First-principles data

Within DFT (r2SCAN), Ba8Sr6Ni in R-3 is found to have a N(EF) of 0.84 per eV per atom.